When Sr11In7 (Fm-3m, #225) is calculated with r2SCAN, the orientation-averaged linear expansion coefficient α(300 K) is 17.4 10⁻⁶/K, the mean CLTE, 300 K to 1000 K is 17.5 10⁻⁶/K, the fully quasi-harmonic thermal expansion coefficient at 300 K is 19.1 10⁻⁶/K, the electronic thermal expansion coefficient α_el is -0.1 10⁻⁶/K, the average Gruneisen parameter at 300 K is 1.25 and the thermal pressure coefficient at 300 K is 1.3 MPa/K.
We ran r2SCAN on TiTa2C3 (Immm) and found that its orientation-averaged linear expansion coefficient α(300 K) is 5.8 10⁻⁶/K, its mean CLTE, 300 K to 1000 K is 7.0 10⁻⁶/K, its fully quasi-harmonic thermal expansion coefficient at 300 K is 6.0 10⁻⁶/K, its average Gruneisen parameter at 300 K is 1.91, its thermal pressure coefficient at 300 K is 5.3 MPa/K and its zero-point volume expansion is 0.57 % of volume.
Experimentally, Nb2AlC (P63/mmc) has a linear thermal expansion coefficient of 7.5 10⁻⁶/K (211 MAX phase, polycrystal, dilatometry). We ran r2SCAN on Nb2AlC MAX phase (P63/mmc) and found that its orientation-averaged linear expansion coefficient α(300 K) is 6.4 10⁻⁶/K, its mean CLTE, 300 K to 1000 K is 7.4 10⁻⁶/K, its fully quasi-harmonic thermal expansion coefficient at 300 K is 6.5 10⁻⁶/K, its electronic thermal expansion coefficient α_el is 0.1 10⁻⁶/K, its average Gruneisen parameter at 300 K is 1.48 and its thermal pressure coefficient at 300 K is 3.4 MPa/K.
We ran r2SCAN on Co2MnAl (Fm-3m) and found that its orientation-averaged linear expansion coefficient α(300 K) is 10.8 10⁻⁶/K, its mean CLTE, 300 K to 1000 K is 12.3 10⁻⁶/K, its fully quasi-harmonic thermal expansion coefficient at 300 K is 11.4 10⁻⁶/K, its electronic thermal expansion coefficient α_el is 0.5 10⁻⁶/K, its average Gruneisen parameter at 300 K is 1.80 and its thermal pressure coefficient at 300 K is 5.8 MPa/K.
We ran r²SCAN+rVV10 on chalcopyrite-ordered Ga2SbAs and found that its orientation-averaged linear expansion coefficient α(300 K) is 6.3 10⁻⁶/K, its mean CLTE, 300 K to 1000 K is 6.7 10⁻⁶/K, its fully quasi-harmonic thermal expansion coefficient at 300 K is 6.5 10⁻⁶/K, its average Gruneisen parameter at 300 K is 0.78, its thermal pressure coefficient at 300 K is 1.2 MPa/K and its zero-point volume expansion is 0.34 % of volume.
Experimentally, CuO (C2/c) has a linear thermal expansion coefficient of 9.3 10⁻⁶/K (mean). When CuO (P42/mmc) is calculated with r2SCAN, the orientation-averaged linear expansion coefficient α(300 K) is 5.5 10⁻⁶/K, the mean CLTE, 300 K to 1000 K is 7.0 10⁻⁶/K, the fully quasi-harmonic thermal expansion coefficient at 300 K is 5.6 10⁻⁶/K, the average Gruneisen parameter at 300 K is 0.84, the thermal pressure coefficient at 300 K is 2.6 MPa/K and the zero-point volume expansion is 0.71 % of volume.